Computed values

## Ag6AuSc5Se12O48 (C2/m, monoclinic)
HSE06 results
computed band gap with SOC: 1.65 eV

## Cu3Au6Zn2 (P-1)
r2SCAN results
average volume per atom: 15.3 A^3/atom